First-principles data

With r²SCAN, we obtain for hexagonal SrNiO3 (space group P63/mmc) a cell volume of 118.6 Å³, a number of atoms in the cell of 10 and a volume per atom of 11.86 Å³.

With PBEsol, we obtain for HfCuF6 (space group P-1) a cell volume of 125.9 Å³ and a number of formula units Z of 1.